Crystal; Space group; Functional; Energy separation ΔE to the next valence band [eV]
Ca2Zr3O8; C2/m; r2SCAN; 0.06
CuAl5Te8; F-43m; r²SCAN+rVV10; 0.12
Rb2CdAsH; P2_1/m; r²SCAN+rVV10; 0.00
C10H6OS2; P2_12_12_1; r²SCAN+rVV10; 0.00
C3H16As2N2O8; C2/c; r²SCAN+rVV10; 0.00
FeSeS; Pmn2_1; r2SCAN; 0.14
Li2PbCl4; I-42d; r2SCAN; 0.00
C16H12F3NO2; P-1; r²SCAN+rVV10; 0.08
HoErCF2; P3m1; r2SCAN; 0.00
KNbPSe5; C2/m; r²SCAN+rVV10; 0.69
Ca(NH2)2; P2_1/c; r2SCAN; 0.00
BaMgZnV2O8; Iba2; r2SCAN; 0.00
NaLiNH; Pnma; r2SCAN; 0.00
CsRhF4; P-1; r2SCAN; 0.01
TiAuIn; F-43m; r2SCAN; 0.00
Cs5IF4; C2/m; r²SCAN+rVV10; 0.83
C2HCl5; P21/c; r²SCAN+rVV10; 0.00
C7H8ClNO3S; Cc; r²SCAN+rVV10; 0.00
C15H10ClFO2S; P-1; r²SCAN+rVV10; 0.15
MgHfO3; Pnma; r2SCAN; 0.14
C24H31BN9Tl; R3m; r²SCAN+rVV10; 0.45
Tl2Se5; C2/m; r²SCAN+rVV10; 0.44
KHgAlF6; P-31c; r2SCAN; 0.00
RbSbS3; P2_1; r²SCAN+rVV10; 0.21
LaBiO3; P2_1/m; r2SCAN; 0.02
HfRuI6; P-31m; r²SCAN+rVV10; 0.00
Na4MgF6; R-3c; r2SCAN; 0.00
MgSn(SO4)2; C2/m; r2SCAN; 0.73
C14H6N4O7; P2_1; r²SCAN+rVV10; 0.00
CsAg3S2; C2/m; r2SCAN; 0.00
C8H18Si2; P2_1/c; r²SCAN+rVV10; 0.00
Ba3MgTaNbO9; P3m1; r2SCAN; 0.00